## MgTeO4 in P21/c, at 300 K
r2SCAN results
median free path ℓ of the phonons that carry heat: 52 nm
median speed of heat-carrying phonons: 4.0 km s⁻¹
median lifetime of heat-carrying phonons: 12 ps

## InCdPSe in R3m, T/K = 600
r²SCAN+rVV10 results
median free path ℓ of the phonons that carry heat: 55 nm
median speed of heat-carrying phonons: 2.0 km s⁻¹
median lifetime of heat-carrying phonons: 25 ps

## strontium yttrium uranium phosphide Sr3Y2UP6 in C2/m, T/K = 600
r²SCAN+rVV10 results
median free path ℓ of the phonons that carry heat: 40 nm
median speed of heat-carrying phonons: 2.6 km s⁻¹
median lifetime of heat-carrying phonons: 15 ps

## GaPSe4 in I-4, T/K = 300
r²SCAN+rVV10 results
median free path ℓ of the phonons that carry heat: 39 nm
median speed of heat-carrying phonons: 1.8 km s⁻¹
median lifetime of heat-carrying phonons: 19 ps

## strontium calcium antimonide Sr2Ca3Sb4 in P21/c, T/K = 600
r²SCAN+rVV10 results
median free path ℓ of the phonons that carry heat: 8.3 nm
median speed of heat-carrying phonons: 2.1 km s⁻¹
median lifetime of heat-carrying phonons: 3.9 ps

## iridium sulfide IrS2 in Pnma, T/K = 300
r2SCAN results
median free path ℓ of the phonons that carry heat: 120 nm
median speed of heat-carrying phonons: 2.7 km s⁻¹
median lifetime of heat-carrying phonons: 40 ps

## CuRuTeO6 in C2/c, at 600 K
r2SCAN results
median free path ℓ of the phonons that carry heat: 9.2 nm
median speed of heat-carrying phonons: 3.1 km s⁻¹
median lifetime of heat-carrying phonons: 2.6 ps

## La4N2Te3 in Pnma, T/K = 600
r²SCAN+rVV10 results
median free path ℓ of the phonons that carry heat: 9.2 nm
median speed of heat-carrying phonons: 1.9 km s⁻¹
median lifetime of heat-carrying phonons: 4.8 ps

## B4C in Cm, at 300 K
r2SCAN results
median free path ℓ of the phonons that carry heat: 390 nm
median speed of heat-carrying phonons: 8.7 km s⁻¹
median lifetime of heat-carrying phonons: 39 ps

## AlB2-type MnB2, T/K = 600
r2SCAN results
median free path ℓ of the phonons that carry heat: 48 nm
median speed of heat-carrying phonons: 4.9 km s⁻¹
median lifetime of heat-carrying phonons: 11 ps

## calcium bromapatite (Ca5P3O12Br), T/K = 300
r2SCAN results
median free path ℓ of the phonons that carry heat: 10 nm
median speed of heat-carrying phonons: 2.9 km s⁻¹
median lifetime of heat-carrying phonons: 3.5 ps

## K4EuP2S8 in Ibam, at 300 K
r²SCAN+rVV10 results
median free path ℓ of the phonons that carry heat: 7.8 nm
median speed of heat-carrying phonons: 2.1 km s⁻¹
median lifetime of heat-carrying phonons: 3.6 ps

## alpha-Fe2O3 in R-3c, at 300 K
r²SCAN+U results
median free path ℓ of the phonons that carry heat: 58 nm
median speed of heat-carrying phonons: 4.1 km s⁻¹
median lifetime of heat-carrying phonons: 13 ps

## magnesium cadmium oxide MgCdO2 in Cm, T/K = 600
r2SCAN results
median free path ℓ of the phonons that carry heat: 21 nm
median speed of heat-carrying phonons: 2.9 km s⁻¹
median lifetime of heat-carrying phonons: 9.3 ps

## AlInZnTe2Se2 in P1, T/K = 600
r²SCAN+rVV10 results
median free path ℓ of the phonons that carry heat: 43 nm
median speed of heat-carrying phonons: 1.9 km s⁻¹
median lifetime of heat-carrying phonons: 20 ps

## MnGeO in Imm2, T/K = 300
r2SCAN results
median free path ℓ of the phonons that carry heat: 5.7 nm
median speed of heat-carrying phonons: 2.4 km s⁻¹
median lifetime of heat-carrying phonons: 2.4 ps

## α-YSF in P4/nmm, at 600 K
r2SCAN results
median free path ℓ of the phonons that carry heat: 5.5 nm
median speed of heat-carrying phonons: 3.3 km s⁻¹
median lifetime of heat-carrying phonons: 1.6 ps

## chalcopyrite MgSnAs2 in I-42d, at 600 K
r²SCAN+rVV10 results
median free path ℓ of the phonons that carry heat: 130 nm
median speed of heat-carrying phonons: 2.2 km s⁻¹
median lifetime of heat-carrying phonons: 47 ps

## alpha-V2O5 in Pmmn, T/K = 300
r²SCAN+rVV10 results
median free path ℓ of the phonons that carry heat: 15 nm
median speed of heat-carrying phonons: 3.3 km s⁻¹
median lifetime of heat-carrying phonons: 4.7 ps

## FeB-type HfSi, T/K = 600
r2SCAN results
median free path ℓ of the phonons that carry heat: 73 nm
median speed of heat-carrying phonons: 2.6 km s⁻¹
median lifetime of heat-carrying phonons: 30 ps

## IrBr3 in C2/m, at 600 K
r²SCAN+rVV10 results
median free path ℓ of the phonons that carry heat: 24 nm
median speed of heat-carrying phonons: 1.8 km s⁻¹
median lifetime of heat-carrying phonons: 12 ps

## GaP in P42/mnm, at 600 K
r2SCAN results
median free path ℓ of the phonons that carry heat: 210 nm
median speed of heat-carrying phonons: 3.1 km s⁻¹
median lifetime of heat-carrying phonons: 60 ps

## Ho2Sn2O7 in Fd-3m, at 300 K
r2SCAN results
median free path ℓ of the phonons that carry heat: 57 nm
median speed of heat-carrying phonons: 3.4 km s⁻¹
median lifetime of heat-carrying phonons: 11 ps

## L12 FePt3 in Pm-3m, at 600 K
r2SCAN results
median free path ℓ of the phonons that carry heat: 6.4 nm
median speed of heat-carrying phonons: 1.9 km s⁻¹
median lifetime of heat-carrying phonons: 2.9 ps